DFT-r2SCAN gives Ag$_3$Tl$_3$Te$_4$Se$_2$ (C2/m) a unit cell volume (Z = 2) of 643.6 Å³ and a volume per atom of 26.82 Å³.

DFT-r2SCAN predicts that LiGaSSe (I2$_1$2$_1$2$_1$) has a cell volume of 345.2 Å³, a number of formula units Z of 4 and a volume per atom of 21.58 Å³.